DFT results

r²SCAN gives Sr3Rh4Ge4 in Immm a density of states at the Fermi level of 0.41 per eV per atom.
r²SCAN+rVV10 predicts that C13H9FO3 in P-1, no. 2 has an average electron effective mass of 5.70 mₑ.
r²SCAN+rVV10 gives Li2SrSiO4 in P3_121, no. 152 a mass density of 3.60 g/cc, an energy above the lowest-energy combination of other phases of -19 meV per atom and an E_coh of 5.61 eV per atom.
r²SCAN predicts that Sc3Al in P6_3/mmc, no. 194 has an orbital-resolved DOS at EF for Sc 3d (eV⁻¹ per Sc atom) of 1.02 and an orbital-resolved DOS at EF for Al 3p (eV⁻¹ per Al atom) of 0.18.
r²SCAN predicts that Al6PAs4Sb in Pmm2, no. 25 has a computed band-gap energy of 1.33 eV.
r²SCAN+U+rVV10 predicts that KNaFe2Br8 in P-3 has an atomic volume of 31.7 Å³/atom.
PBEsol+DMFT at 600 K with a fixed double counting, paramagnetic predicts that MnCuGa in P6_3/mmc, no. 194 has a DMFT bandgap Eg in the PM phase of 0.0 eV, a maximum DMFT instantaneous local moment √⟨m_z²⟩ of 3.53 μ_B and a largest PM-state long-lived site magnetic moment along one axis calculated with DMFT of 3.34 μ_B.
r²SCAN+rVV10 predicts that Po3Se4 in C2/c, no. 15 has a net magnetic moment μ of 0.00 μB/atom.
r²SCAN and r²SCAN+rVV10 gives KHgSbS3 in C2/c, no. 15 a maximum polar-mode LO frequency ωLO of 378 1/cm.
r²SCAN+U predicts that Ba2CoSi2O7 in C2/c, no. 15 has an energy above the ground-state hull of 0.0 meV per atom and a mass density of 4.64 g/cc.
r²SCAN+U predicts that KNiCl3 in P6_3/mmc, no. 194 has a paramagnetic Curie–Weiss temperature of -29 K.
HSE06+SOC gives electrons in GaOF in P41212 a thermoelectric power (TEP) at 600 K with doping of 1e+18 per cubic centimetre of -458 μV K⁻¹, a thermoelectric power (TEP) at 600 K with doping of 1e+19 per cubic centimetre of -264 μV K⁻¹ and a thermoelectric power (TEP) at 600 K with doping of 1e+20 per cubic centimetre of -99 μV K⁻¹.
r²SCAN predicts that SrAgGe2 in Pnma, no. 62 has an average partial charge on strontium by Bader partitioning of 1.40 e, an average partial charge on silver by Bader partitioning of -0.24 e and an average partial charge on germanium by Bader partitioning of -0.58 e.
HSE06 predicts that N on O's site in baddeleyite-type TiO2 in P21/c (site 4e at 0.05 0.74 0.54) (remark: further charges may be stable) has an ε(+3/+1) − Ev of 1.49 eV, an Ec − ε(+3/+1) of 2.35 eV, an ε(+1/−1) − Ev of 1.56 eV and an Ec − ε(+1/−1) of 2.28 eV.
HSE06+SOC predicts that electron carriers in CaTe2F10 in C2/c, no. 15 has a thermoelectric power (TEP) at 600 K with doping of 1e+18 per cubic centimetre of -710 μV K⁻¹, a thermoelectric power (TEP) at 600 K with doping of 1e+19 per cubic centimetre of -512 μV K⁻¹, a thermoelectric power (TEP) at 600 K with doping of 1e+20 per cubic centimetre of -315 μV K⁻¹ and a thermoelectric power (TEP) at 600 K with doping of 1e+21 per cubic centimetre of -130 μV K⁻¹.
r²SCAN gives a neutral native Au interstitial in CaAuAl in Pnma, no. 62 (24-atom cell, chemical potentials of the pure elements) a formation enthalpy of 1.21 eV.
OFR2 predicts that K2NaIrH6 in Fm-3m (+1.6% biaxial strain in the (110) plane) has an energy difference ΔE with respect to the unstrained lattice of 1.417 meV per atom and a mean in-plane normal stress in the tension-positive convention of 1.223 GPa.
r²SCAN+rVV10 gives AgInGeTe4 in I-4, no. 82 an ab-plane effective electron mass of 0.67 mₑ and an electron effective mass along c of 0.43 mₑ.
r²SCAN+rVV10 with HSE06 band edges predicts that a platinum (100) contact on lanthanum oxyselenide (01-11) (remark: this method failed a lab check: a barrier's change between two metals on one substrate) has a Schottky barrier to the conduction band of 2.04 eV and a Schottky barrier to the valence band of 1.22 eV.
r²SCAN predicts that Ca2GaGe2 in P4/mbm, no. 127 has an imaginary part of the interband dielectric function at 0.5 eV of 37, an imaginary part of the interband dielectric function at 0.75 eV of 35, an imaginary part of the interband dielectric function at 1 eV of 33, an imaginary part of the interband dielectric function at 1.25 eV of 28, an imaginary part of the interband dielectric function at 1.5 eV of 25 and an imaginary part of the interband dielectric function at 2 eV of 17.
HSE06 predicts that the (1 0 0) surface of Ni2SiO4 spinel (terminated by half a plane of Ni2O4 over Si, Ni2O4, Si, Ni2O4, Si, Ni2O4 and Si, from the bulk band edges) has a VBM depth below vacuum of 8.13 eV.
r²SCAN+rVV10 predicts that SrTeSe2 in Pm, no. 6 has a hole effective mass at 17° from the normal to the ab plane of 0.40 mₑ, a hole effective mass along the b axis of 0.41 mₑ and a valence-band hole effective mass at an angle of 17° to a of 1.8 mₑ.
HSE06 gives HfNi2Ru4Zn in Amm2, no. 38 (-2.25% biaxial strain parallel to (001), zero out-of-plane strain) a computed band-gap energy of 0.00 eV.
r²SCAN+rVV10 gives I-42d ZnSnAs2(110) on Pm-3m CsBr(110) an ideal work of separation (W_sep) of 0.333 J/m2, a shortest interatomic distance across the interface of 2.92 Å and an interfacial dipole shift of 2.02 eV.